DFT results

crystal & symmetry & functional & magnetic moment [μB/atom] \\
\hline
Li2SO4 & I-42m & GGA-PBEsol & 0.00 \\
monoclinic MnO(OH) & Cm & r2SCAN+rVV10 & 0.00 \\